Simulation summary

Within r2SCAN+U, orthorhombic Rb2CeF6 (Cmcm) is found to have a volume of the conventional unit cell (Z = 4) of 625.0 Å³.
Within PBE, hexagonal Pr2Ni12P7 (P-6) is found to have a cell volume (Z = 1) of 269.2 Å³.
tetragonal Sc4CoGe (P4/mcc) was studied in r²SCAN, where its cell volume V (Z = 2) equals 241.0 Å³.
CaMg5 (P-62m) was studied in r²SCAN, where its volume of the unit cell equals 152.8 Å³ and its number of atoms in the cell equals 6.
Within WC, tetragonal Sc4CPb2 (I4/mmm) is found to have a volume of the unit cell (Z = 2) of 297.3 Å³.
Within r²SCAN, tetragonal CdZn(SeCN)4 (I-4) is found to have a unit cell volume (28 atoms) of 618.2 Å³ and a volume per atom of 22.08 Å³.
Within r²SCAN, orthorhombic TlPbCl3 (Pnma) is found to have a unit cell volume (Z = 4) of 641.2 Å³.
cubic NaMgIrH6 (F-43m) was studied in r²SCAN, where its unit cell volume (Z = 4) equals 317.2 Å³.
Within r2SCAN+U, monoclinic Co2Fe2O7 (C2) is found to have a unit cell volume of 291.7 Å³ and a number of formula units Z of 2.
orthorhombic ScFe5Al7 (Imm2) was studied in r²SCAN, where its unit cell volume equals 365.6 Å³ and its number of formula units Z equals 2.
tetragonal Zr2NiAs4 (P-4m2) was studied in HSE12s+SOC, where its unit cell volume equals 123.2 Å³ and its number of formula units Z equals 1.
Within r2SCAN+rVV10, Ti4Ge2N7 (R-3m) is found to have a unit cell volume (hexagonal axes) of 404.8 Å³, a number of formula units Z of 3 and a volume per atom of 10.38 Å³.